{"compound": "AgCoO2(0001) [P63/mmc] with a LaInO3(110) [Pnma] overlayer", "method": "r2SCAN+rVV10 with HSE06 band edges", "valence offset (film less substrate) [eV]": -0.89, "conduction offset (film less substrate) [eV]": 0.67}
{"compound": "Ga2AsP(112) [P-4m2] [zincblende (110)] with a MoS2(0001) [R3m] overlayer", "method": "r2SCAN+rVV10 with HSE06 band edges", "valence offset (film less substrate) [eV]": -0.215, "conduction offset (film less substrate) [eV]": -0.564}
{"compound": "P63/mmc BN(0001) on Pnnm RuP2(010)", "method": "r2SCAN+rVV10 with HSE06 band edges", "valence offset (film less substrate) [eV]": -0.915, "conduction offset (film less substrate) [eV]": 3.56}
{"compound": "HfSe2(0001) [P-3m1] with a K2Se3(110) [Cmc21] overlayer", "method": "r2SCAN+rVV10 with HSE06 band edges", "valence offset (film less substrate) [eV]": 0.390, "conduction offset (film less substrate) [eV]": 0.875}
{"compound": "P-31m SrSb2O6(10-12) on Fm-3m AgCl(100)", "method": "r2SCAN+rVV10 with HSE06 band edges", "valence offset (film less substrate) [eV]": -2.15, "conduction offset (film less substrate) [eV]": 0.34}
{"compound": "WO3(001) [P4/nmm] with an InPO4(011) [Cmcm] overlayer", "method": "r2SCAN+rVV10 with HSE06 band edges", "valence offset (film less substrate) [eV]": 0.21, "conduction offset (film less substrate) [eV]": 3.07}
{"compound": "ZnS(110) [F-43m] with a PrSF(001) [P4/nmm] overlayer", "method": "r2SCAN+rVV10 with HSE06 band edges", "remark": "4f levels left out", "valence offset (film less substrate) [eV]": -0.53, "conduction offset (film less substrate) [eV]": -1.86}
{"compound": "Ba2SnO4(001) [I4/mmm] with a XeF3(11-1) [P21/c] overlayer", "method": "r2SCAN+rVV10 with HSE06 band edges", "valence offset (film less substrate) [eV]": -1.72, "conduction offset (film less substrate) [eV]": -1.91}
{"compound": "Pm-3m TlBr(110) on P21/c La2SiO5(010)", "method": "r2SCAN+rVV10 with HSE06 band edges", "valence offset (film less substrate) [eV]": 1.58, "conduction offset (film less substrate) [eV]": -2.81}
{"compound": "CaWO4(112) [I41/a] with an Ag2BaSnS4(001) [I222] overlayer", "method": "r2SCAN+rVV10 with HSE06 band edges", "valence offset (film less substrate) [eV]": 3.70, "conduction offset (film less substrate) [eV]": -0.556}
{"compound": "KLuS2(0001) [R-3m] with a TiO2(101) [I41/amd] overlayer", "method": "r2SCAN+rVV10 with HSE06 band edges", "valence offset (film less substrate) [eV]": -3.15, "conduction offset (film less substrate) [eV]": -2.84}
{"compound": "TiO2(100) [P42/mnm] with a RbO(011) [Immm] overlayer", "method": "r2SCAN+rVV10 with HSE06 band edges", "valence offset (film less substrate) [eV]": 2.20, "conduction offset (film less substrate) [eV]": 2.32}
{"compound": "MgO2H2(0001) [P-3m1] with a MgH2(101) [P42/mnm] overlayer", "method": "r2SCAN+rVV10 with HSE06 band edges", "valence offset (film less substrate) [eV]": -0.538, "conduction offset (film less substrate) [eV]": -2.20}
{"compound": "MoSe2(0001) [P63/mmc] with a TiO2(100) [P42/mnm] overlayer, coincidence cell 2", "method": "r2SCAN+rVV10 with HSE06 band edges", "valence offset (film less substrate) [eV]": -2.67, "conduction offset (film less substrate) [eV]": -0.701}
{"compound": "CsPbBr3(010) [Pnma] with a Cu2CdSnTe4(101) [I-42m] overlayer", "method": "r2SCAN+rVV10 with HSE06 band edges", "valence offset (film less substrate) [eV]": 0.946}
{"compound": "CrN(100) [Fm-3m] with a PbS(100) [Fm-3m] overlayer", "method": "r2SCAN+rVV10 with HSE06 band edges", "valence offset (film less substrate) [eV]": -0.02}
{"compound": "SrV2O6(100) [Pnma] with a Sb2Te2Se(0001) [R-3m] overlayer", "method": "r2SCAN+rVV10 with HSE06 band edges", "valence offset (film less substrate) [eV]": 3.87, "conduction offset (film less substrate) [eV]": -0.126}
{"compound": "SiO2(100) [P41212] with a ZnTe(110) [F-43m] overlayer", "method": "r2SCAN+rVV10 with HSE06 band edges", "valence offset (film less substrate) [eV]": 3.06, "conduction offset (film less substrate) [eV]": -2.46}
{"compound": "Nb2O5(111) [C2/c] with a La2SiO5(100) [P21/c] overlayer", "method": "r2SCAN+rVV10 with HSE06 band edges", "valence offset (film less substrate) [eV]": 0.75, "conduction offset (film less substrate) [eV]": 2.88}
{"compound": "LaP(100) [Fm-3m] with a TlI(001) [Cmcm] overlayer", "method": "r2SCAN+rVV10 with HSE06 band edges", "valence offset (film less substrate) [eV]": -1.15}
{"compound": "Cs2PtCl6(111) [Fm-3m] with a BN(0001) [P63/mmc] overlayer", "method": "r2SCAN+rVV10 with HSE06 band edges", "valence offset (film less substrate) [eV]": 1.28, "conduction offset (film less substrate) [eV]": 3.64}
{"compound": "CuBr(110) [F-43m] with an AlAs(110) [F-43m] overlayer", "method": "r2SCAN+rVV10 with dielectric-dependent hybrid r2SCAN band edges", "remark": "not checked against measurements", "valence offset (film less substrate) [eV]": 0.58, "conduction offset (film less substrate) [eV]": 0.14}
{"compound": "I4/mmm Ca4As2O(001) on R-3m Bi2Te2Se(0001)", "method": "r2SCAN+rVV10 with HSE06 band edges", "valence offset (film less substrate) [eV]": 1.06, "conduction offset (film less substrate) [eV]": 2.63}
{"compound": "Amm2 BaTiO3(010) on F-43m ZnS(100)", "method": "r2SCAN+rVV10 with HSE06 band edges", "valence offset (film less substrate) [eV]": -1.10, "conduction offset (film less substrate) [eV]": -0.986}
{"compound": "Li3TaO4(001) [C2/c] with an YCuS2(100) [Pnma] overlayer", "method": "r2SCAN+rVV10 with HSE06 band edges", "valence offset (film less substrate) [eV]": 3.28, "conduction offset (film less substrate) [eV]": -0.22}
{"compound": "PbSe(110) [Fm-3m] with a Cs2TeCl6(110) [Fm-3m] overlayer", "method": "r2SCAN+rVV10 with HSE06 band edges", "valence offset (film less substrate) [eV]": -2.15}
{"compound": "ZrO2(111) [Fm-3m] with a TaBO4(100) [I41/amd] overlayer", "method": "r2SCAN+rVV10 with HSE06 band edges", "valence offset (film less substrate) [eV]": 0.21, "conduction offset (film less substrate) [eV]": 0.50}
{"compound": "F-43m InP(110) on P-4m2 InGaP2(100) [zincblende (110)]", "method": "r2SCAN+rVV10 with dielectric-dependent hybrid r2SCAN band edges", "remark": "not checked against measurements", "valence offset (film less substrate) [eV]": 0.00, "conduction offset (film less substrate) [eV]": -0.36}
{"compound": "Ba3W2O9(11-23) [R-3c] with a CuCl(110) [F-43m] overlayer", "method": "r2SCAN+rVV10 with HSE06 band edges", "valence offset (film less substrate) [eV]": 2.88, "conduction offset (film less substrate) [eV]": 0.322}
{"compound": "Pm-3m ScF3(100) on Pm-3m SrTiO3(100)", "method": "r2SCAN+rVV10 with HSE06 band edges", "valence offset (film less substrate) [eV]": -3.43, "conduction offset (film less substrate) [eV]": 2.02}
{"compound": "InGaP2(112) [P-4m2] [zincblende (110)] with a Bi4Si3O12(110) [I-43d] overlayer", "method": "r2SCAN+rVV10 with HSE06 band edges", "valence offset (film less substrate) [eV]": -2.13}
{"compound": "AlGaAs2(001) [P-4m2] [zincblende (100)] with a SrHfO3(010) [Pnma] overlayer, coincidence cell 2", "method": "r2SCAN+rVV10 with HSE06 band edges", "valence offset (film less substrate) [eV]": -2.40, "conduction offset (film less substrate) [eV]": 1.59}